DFT results

## ZrRhPdAl [I-4m2, tetragonal]
r2SCAN results
formation energy: -0.9 eV/atom

## InAl₄AsPSb₃ [P1, triclinic], P1 order with 80% unlike pairs
PET-OMAD-S+D3(BJ) (machine-learned potential) results
formation energy: -0.1 eV/atom

## MoSn₂Se₆ [C2/m, monoclinic]
rVV10 results
formation energy: -0.3 eV/atom

## Cs₆AuH₃F₂ [C2/m, monoclinic]
r2SCAN+rVV10 results
formation energy: -1.1 eV/atom

## Pt₄CuSb₃ [P6/mmm, hexagonal]
r2SCAN+rVV10 results
formation energy: 0.0 eV/atom

## Al₄GeSb₂Te [I-42m, tetragonal]
HSE06 results
formation energy: -0.3 eV/atom

## BaAl [P6₃/mmc, hexagonal]
r2SCAN+rVV10 results
formation energy: -0.2 eV/atom

## Bi₂Ir [Fm-3m, cubic]
RPA@r2SCAN results
formation energy: 0.0 eV/atom

## YPd₅Al₂ [I4/mmm, tetragonal]
LDA results
remark: doubtful: it includes the strain energy of another functional's geometry
formation energy: -1.0 eV/atom

## TiMo₆S₈ [P1, triclinic]
r2SCAN results
formation energy: -0.9 eV/atom

## TiAg3Se4 [P-43m]
mBEEF results
formation energy: -0.5 eV/atom

## BNbO₄ [F-43m, cubic]
r2SCAN+D3(BJ) results
formation energy: -2.6 eV/atom

## TiNiAgAl [F-43m, cubic]
r2SCAN results
formation energy: -0.2 eV/atom

## Lu(HSeO₃)(SeO₃)·2H₂O [P2₁2₁2₁, orthorhombic]
r2SCAN+rVV10 results
formation energy: -1.5 eV/atom

## Mo₂Ru [I4/mmm, tetragonal]
MS2 results
remark: doubtful: it includes the strain energy of another functional's geometry
formation energy: 0.2 eV/atom

## C₁₄H₁₀O₂ [P-1, triclinic]
r2SCAN+rVV10 results
formation energy: -0.1 eV/atom